DFT results

Formula  Theory  Remark  Material density [g/cm³]  Young's modulus of elasticity [GPa]  Average cation coordination number  Average bond distance [Å]  Formation energy per atom [eV/atom]
glassy Zr22.1Hf7.5Al4.4O65.9  r2SCAN+rVV10  a learned potential made the glass  6.270  155.242  6.360  2.101  -3.630